Calculated properties

compound, space group, functional, result
Ba3SiO5, #140, mBEEF, unit-cell volume (36 atoms) 610.5 Å³; volume per atom 16.96 Å³
In3AlAs4, R3m, r2SCAN+D4, unit cell volume (hexagonal axes) 641.8 Å³; number of atoms in the cell 24
TaWV2C4, C2/m, BEEF-vdW, volume of the conventional unit cell 159.9 Å³; number of atoms in the cell 16
Kr, #194, optB86b-vdW, unit-cell volume 90.02 Å³; number of atoms in the cell 2
Na4HgF4, I4/mmm, r2SCAN+rVV10, cell volume V (Z = 2) 260.5 Å³; volume per atom 14.47 Å³
SnGe, F-43m, r²SCAN, volume of the conventional unit cell 230.2 Å³; number of atoms in the cell 8
SrAg2Au2, I4/mmm, WC, cell volume 221.9 Å³; number of formula units Z 2
Mg2CdTe3, Cc, LDA, unit cell volume 779.0 Å³; number of formula units Z 4; volume per atom 32.46 Å³